Crystal & Space group & Case & Method & Result \\
\hline
Al$_3$AgZr$_2$ & R$\bar{3}$m, #166 & - & HISS & frequency of the lowest Γ-point optical mode (negative values denote imaginary frequencies) 120.5 cm⁻¹ \\
Al$_3$GaLa & I4mm, #107 & - & HSE06 hybrid DFT & frequency of the lowest Γ-point optical mode (negative values denote imaginary frequencies) 97.44 cm⁻¹ \\
NbZrAs & I4/mmm, #139 & (001) plane strained biaxially by +1.6% & HISS & frequency of the lowest Γ-point optical mode (negative values denote imaginary frequencies) 114.3 cm⁻¹ \\
Mg3HgTe4 & P-43m & at 2 GPa & GGA-PBEsol & frequency of the lowest Γ-point optical mode (negative values denote imaginary frequencies) 21.29 cm⁻¹; average lattice thermal conductivity at 300 K 1.338 W/m·K; directionally averaged lattice thermal conductivity at 300 K without isotope scattering 1.350 W/m·K \\
YZr5Al4 & P4/mmm & - & GGA-PBEsol & frequency of the lowest Γ-point optical mode (negative values denote imaginary frequencies) 48.24 cm⁻¹ \\
BeCd2ZnTe4 & R3m & - & PET-MAD-S 1.6 (machine-learned potential) & frequency of the lowest Γ-point optical mode (negative values denote imaginary frequencies) 25.24 cm⁻¹ \\
Sc2SnP & Cmcm & - & r2SCAN meta-GGA & frequency of the lowest Γ-point optical mode (negative values denote imaginary frequencies) 69.64 cm⁻¹ \\
KLiO & F-43m & - & GGA-PBEsol & frequency of the lowest Γ-point optical mode (negative values denote imaginary frequencies) 161.8 cm⁻¹; relative permittivity ε$_r$ (electronic contribution, averaged over directions) 3.269; directionally averaged long-wavelength refractive index 1.808; optical birefringence (extraordinary minus ordinary) 0.000 \\
In$_2$CuAsTe$_2$ & I$\bar{4}$m2, #119 & - & r2SCAN meta-GGA & frequency of the lowest Γ-point optical mode (negative values denote imaginary frequencies) 44.03 cm⁻¹ \\
aluminium orthophosphate & P2$_1$, #4 & (001) plane strained biaxially by -1.2% & HSE06 hybrid DFT & frequency of the lowest Γ-point optical mode (negative values denote imaginary frequencies) 45.14 cm⁻¹ \\
hexagonal-diamond germanium & - & - & optB88-vdW & frequency of the lowest Γ-point optical mode (negative values denote imaginary frequencies) 50.24 cm⁻¹ \\
Cd2ZnO3 & Cc & at 5 GPa & r2SCAN meta-GGA & frequency of the lowest Γ-point optical mode (negative values denote imaginary frequencies) 38.58 cm⁻¹ \\